Simulation summary

crystal & space group & theory & correction by AFQMC to the cohesive energy [eV per atom] \\
\hline
thortveitite-type Mg$_2$As$_2$O$_7$ & - & AFQMC on cohesion (against r2SCAN) & 0.02 \\
rhombohedral Be$_4$MgCN$_2$ & R$\bar{3}$m, no. 166 & AFQMC on cohesion (against r2SCAN) & -0.14 \\